Simulation summary

* Ni₂ScP₂ (#139): r2SCAN resistivity times mean free path along worst axis 18.1 ×10⁻¹⁶ Ω m²
* GaPtPd₆ (#123): r2SCAN resistivity times mean free path along worst axis 12.6 ×10⁻¹⁶ Ω m²
* Mg₁₄YLa (#38): r2SCAN resistivity times mean free path along worst axis 30.8 ×10⁻¹⁶ Ω m²
* Au₃Sr₂P (#69): r2SCAN resistivity times mean free path along worst axis 107 ×10⁻¹⁶ Ω m²
* Ba2ZnIn3 (Cm): r2SCAN resistivity times mean free path along worst axis 35.7 ×10⁻¹⁶ Ω m²
* Sn₃AlBa (#107): r2SCAN resistivity times mean free path along worst axis 145 ×10⁻¹⁶ Ω m²
* Ga₆Ti (#194): r2SCAN resistivity times mean free path along worst axis 23.6 ×10⁻¹⁶ Ω m²
* BaMg2Ga2 (I4/mmm): r2SCAN resistivity times mean free path along worst axis 19.0 ×10⁻¹⁶ Ω m²
* NiCo₃Y₂Ge₄ (#115): r2SCAN resistivity times mean free path along worst axis 23.3 ×10⁻¹⁶ Ω m²
* Ir₂Ca₃Si₃ (#62): r2SCAN resistivity times mean free path along worst axis 50.6 ×10⁻¹⁶ Ω m²
* Mo₄WNb (#12): r2SCAN resistivity times mean free path along worst axis 8.55 ×10⁻¹⁶ Ω m²
* La₄Sb₃N₂ (#12): r2SCAN+rVV10 resistivity times mean free path along worst axis 74.5 ×10⁻¹⁶ Ω m²
* PtCa₂Si₃ (#191): r2SCAN resistivity times mean free path along worst axis 36.7 ×10⁻¹⁶ Ω m²
* ZnCo₂ (#139): r2SCAN resistivity times mean free path along worst axis 12.9 ×10⁻¹⁶ Ω m², spin polarisation of current 49 %
* Ir₈Cr (#139): r2SCAN resistivity times mean free path along worst axis 6.80 ×10⁻¹⁶ Ω m², spin polarisation of current 32 %
* ScY (#51): r2SCAN resistivity times mean free path along worst axis 32.1 ×10⁻¹⁶ Ω m², spin polarisation of current 1 %
* La5As4Br (I4/m): r2SCAN+rVV10 resistivity times mean free path along worst axis 27.2 ×10⁻¹⁶ Ω m²
* Sc5Zr3 (Pmm2): r2SCAN resistivity times mean free path along worst axis 40.0 ×10⁻¹⁶ Ω m²
* CuIr₂Y₂ (#71): r2SCAN resistivity times mean free path along worst axis 17.3 ×10⁻¹⁶ Ω m²
* Rh₃RuV₂ (#10): r2SCAN resistivity times mean free path along worst axis 19.1 ×10⁻¹⁶ Ω m²
* PtIrMo (#44): r2SCAN resistivity times mean free path along worst axis 19.7 ×10⁻¹⁶ Ω m²
* Au₃Pd₁₂Nb (#123): r2SCAN resistivity times mean free path along worst axis 19.9 ×10⁻¹⁶ Ω m², spin polarisation of current 2 %
* FeHfGe (#139): r2SCAN resistivity times mean free path along worst axis 16.0 ×10⁻¹⁶ Ω m², spin polarisation of current 36 %
* CuCm₂O₄ (#139): r2SCAN+U resistivity times mean free path along worst axis 312 ×10⁻¹⁶ Ω m²
* SnAl₃Pt₄Ca₂ (#115): r2SCAN resistivity times mean free path along worst axis 30.4 ×10⁻¹⁶ Ω m²
* Au2GeSb (R-3m): r2SCAN resistivity times mean free path along worst axis 9.16 ×10⁻¹⁶ Ω m²
* Al₅Ni₆Ti (#71): r2SCAN resistivity times mean free path along worst axis 17.0 ×10⁻¹⁶ Ω m²
* Pd₆Ge₂S (#189): r2SCAN resistivity times mean free path along worst axis 18.8 ×10⁻¹⁶ Ω m²
* ScPt2Ga (P63/mmc): r2SCAN resistivity times mean free path along worst axis 17.1 ×10⁻¹⁶ Ω m²
* Ti₄GeAs₇ (#6): r2SCAN resistivity times mean free path along worst axis 156 ×10⁻¹⁶ Ω m²
* LaTc2Al2B (P4/mmm): r2SCAN resistivity times mean free path along worst axis 24.6 ×10⁻¹⁶ Ω m², spin polarisation of current -9 %
* NiAg₂O₃ (#164): r2SCAN+U resistivity times mean free path along worst axis 14.6 ×10⁻¹⁶ Ω m², spin polarisation of current 100 %